First-principles data

Within HSE06+D3, AsSeBr (space group P3m1) is found to have a computed band gap Eg of 1.61 eV.
monolayer WSe2 on a PdBi2 electrode was studied in r²SCAN+rVV10, where its unrelaxed work of separation W_sep equals 0.344 J m-2, its interlayer spacing at the contact equals 3.57 angstrom, its work function Φ of the contact equals 3.82 eV and its ΔE_vac on adding the sheet equals 0.231 eV.
K4AsH (space group C2/c, #15) was studied in r²SCAN+rVV10, where its electron band mass equals 0.70 m₀.
Within DFT (r2SCAN), NaSr3BiO6 (space group R-3c, #167) is found to have a B0 of 87 GPa.
Within PBE0, the (V_{O}–V_{O}) defect complex in ordered Hf0.5Zr0.5O2 (space group Pc, #7) (ordered alloy) is found to have a (4+/2+) defect level above the top of the valence band of 4.06 eV, a (2+/+) defect level above the top of the valence band of 4.20 eV, a (+/0) defect level above the top of the valence band of 4.29 eV, a (0/2-) defect level above the top of the valence band of 5.35 eV and a (2-/4-) defect level above the top of the valence band of 5.67 eV.
Ta2Ni2Au (space group P4/mbm) was studied in hybrid DFT (HSE06) (remark: doubtful: it includes the strain energy of another functional's geometry), where its E_form equals -0.17 eV per atom.
Li4Y3BiS8 (space group R-3m, #166) was studied in DFT (r2SCAN), where its density of states effective mass for electrons equals 1.0 m₀, its conduction-band effective DOS at 300 K equals 2.5e+19 per cm³, its energy offset of the second conduction band from the first equals 0.00 eV, its hole eff. mass equals 0.76 m₀, its hole DOS mass mdh equals 2.3 m₀ and its effective density of states for holes at T = 300 K equals 8.5e+19 per cm³.
Within r²SCAN+rVV10 shifted to the HSE06 gap, RhGeS3 (space group C2/m, #12) is found to have a computed absorption onset energy minus bandgap of 0.12 eV and a η_max of an ideal 0.5 μm thick solar cell (direct transitions only) of 28.8 %.
Within DFT (PBEsol), Sc2CdGa3 (space group P3m1, #156) is found to have a volume per atom of 18.2 Å3/atom.
La3Al4Si2 (space group C2/m, #12) was studied in DFT (r2SCAN), where its L* (CIELAB colour) equals 74, its a* value equals 3, its color parameter b* equals 4 and its C* equals 5.
Cs2PdTe2 (space group Immm, #71) was studied in DD-r²SCANH, where its computed Eg (direct) equals 2.329 eV.
Within r²SCAN+rVV10 with HSE06 band edges, a V_{Se} center in BaAg2SnSe4 (space group I222, #23) (at the allowed chemical potentials that minimize its formation energy) (remark: further charges may be stable) is found to have an energy of defect formation with the Fermi level at the gap centre of 1.07 eV.